{"formula": "rhombohedral Sn3PbS8", "sg": "R-3, #148", "xc": "DFT-PBEsol", "unit cell volume (hexagonal axes) [Å³]": 923.5, "number of formula units Z": 3}
{"formula": "trigonal Ba2SrAs2", "sg": "P-3m1, #164", "xc": "DFT-HSE06", "cell volume (Z = 1) [Å³]": 182.2}
{"formula": "orthorhombic Li4Ra3As4", "sg": "Immm, #71", "xc": "r²SCAN+rVV10", "volume of the unit cell [Å³]": 564.7, "number of formula units Z": 2, "volume per atom [Å³]": 25.67}
{"formula": "cubic NiAlSb", "sg": "F-43m, #216", "xc": "r²SCAN+rVV10", "unit cell volume [Å³]": 205.0, "number of atoms in the cell": 12}
{"formula": "rhombohedral LuGaAl2Se6", "sg": "R3m, #160", "xc": "DFT (LDA)", "conventional cell volume (hexagonal axes, Z = 3) [Å³]": 701.7}
{"formula": "monoclinic AgZnAlTe3", "sg": "Cm, #8", "xc": "PET-OMat-S+D3(BJ) (machine-learned potential)", "conventional cell volume (12 atoms) [Å³]": 354.0}
{"formula": "monoclinic NaAgO2", "sg": "C2/c, #15", "xc": "SevenNet-l3i5+D3(BJ) (machine-learned potential)", "cell volume (16 atoms) [Å³]": 241.0, "volume per atom [Å³]": 15.06}
{"formula": "orthorhombic silver thioarsenate", "sg": "Pmn21, #31", "xc": "DFT-PBE", "cell volume V (Z = 2) [Å³]": 371.7, "volume per atom [Å³]": 23.23}
{"formula": "orthorhombic SrAgCuSi2", "sg": "F222, #22", "xc": "DFT-PBEsol", "unit cell volume (Z = 4) [Å³]": 364.5}
{"formula": "rock-salt aluminum phosphide", "xc": "DFT-HSE06", "conventional cell volume (8 atoms) [Å³]": 127.4, "volume per atom [Å³]": 15.93}
{"formula": "orthorhombic TaMo2W6", "sg": "Imm2, #44", "xc": "SevenNet-0 (machine-learned potential)", "conventional cell volume (Z = 2) [Å³]": 294.2}
{"formula": "orthorhombic Mg4BAsSe4", "sg": "Pca21, #29", "xc": "r²SCAN+rVV10", "conventional cell volume (80 atoms) [Å³]": 1566}
{"formula": "trigonal Cu2Ga2Al", "sg": "P-3m1, #164", "xc": "DFT-PBEsol", "volume of the conventional unit cell [Å³]": 73.45, "number of atoms in the cell": 5}
{"formula": "monoclinic CsCl2", "sg": "C2/m, #12", "xc": "PET-OMat-S (machine-learned potential)", "unit cell volume [Å³]": 509.8, "number of formula units Z": 4}
{"formula": "trigonal SrCd2H6", "sg": "P-31m, #162", "xc": "PET-OMat-S+D3(BJ) (machine-learned potential)", "cell volume V [Å³]": 124.6, "number of formula units Z": 1, "volume per atom [Å³]": 13.84}
{"formula": "tetragonal MgCdGe2P4", "sg": "I-4, #82", "xc": "PBEsol+D3", "conventional cell volume [Å³]": 350.9, "number of formula units Z": 2}